Within r2SCAN, Mn13Fe4Co3B19 (P1) is found to have a conventional cell volume of 324.9 Å³, a number of atoms in the cell of 39 and a volume per atom of 8.330 Å³.